[r²SCAN] Tl3Cd2SbO6 (C2/m): mean electron effective mass = 0.27 m_e
[r2SCAN+rVV10] GaPTeSe3 (P1): mean electron effective mass = 0.61 m_e
[r2SCAN+rVV10] zinc aluminum chloride ZnAl2Cl8 (C2/m): mean electron effective mass = 0.93 m_e
[r²SCAN] lithium silver palladium fluoride Li2AgPdF6 (P1): mean electron effective mass = 4.90 m_e
[r²SCAN] Cu4TiGeSe3S3 (Cm), 1 + 1 superlattice (remark: doubtful: the gap is so narrow that the bands may be inverted): mean electron effective mass = 1.19 m_e
[r2SCAN+D3(BJ)] Ba3AsBr3 (Pm-3m): mean electron effective mass = 0.41 m_e
[r²SCAN] Rb2Ti6O13 (C2/m): mean electron effective mass = 6.00 m_e
[r2SCAN+U] uranium molybdenum oxide UMo2O8 (Pban): mean electron effective mass = 4.20 m_e
[GGA-PBEsol] LiBC (P63/mmc): mean electron effective mass = 0.18 m_e
[GGA-PBEsol] CsLuSTe (R3m): mean electron effective mass = 0.42 m_e
[HSE] Cs2SnF3Br (I4mm): mean electron effective mass = 0.50 m_e
[AK13] ordered Al0.75Ga0.25P0.5Sb0.5 (C2): mean electron effective mass = 0.45 m_e
[r²SCAN] CuMgPt2O6 (Cmmm): mean electron effective mass = 2.50 m_e
[GGA-PBEsol] Na2Mg2PAs (P4mm): mean electron effective mass = 0.15 m_e
[r²SCAN] RbCdZrF7 (Cmcm): mean electron effective mass = 0.64 m_e
[r2SCAN+rVV10] CsYSeS (P63mc): mean electron effective mass = 0.51 m_e
[WC] Li2HfSSe2 (C2/m) (remark: doubtful): mean electron effective mass = 0.73 m_e
[r²SCAN] cesium rubidium gold bromide Cs3RbAuBr3 (Amm2) (remark: doubtful): mean electron effective mass = 1.18 m_e
[HSE] thallium gallium aluminum arsenide TlGa3Al2As6 (P3m1): mean electron effective mass = 0.07 m_e
[r2SCAN+U] francium lithium cerium bromide Fr2LiCeBr6 (Fm-3m): mean electron effective mass = 46.00 m_e
[r²SCAN] rubidium vanadium sulfide RbV5S8 (Cm): mean electron effective mass = 2.10 m_e
[r2SCAN+rVV10] CdSnAsP (I212121): mean electron effective mass = 0.05 m_e
[LDA] Ag2SiS3 (Cmc21): mean electron effective mass = 0.19 m_e
[r²SCAN] Ba2Pt3O8 (C2/m): mean electron effective mass = 3.60 m_e